At the derived from the RPA on formation and cohesion (on PBEsol's orbitals) level, Na2LiBi in P6_3/mmc shows a random-phase approximation (RPA) formation energy E_f normalized per Na atom of -1.08 eV.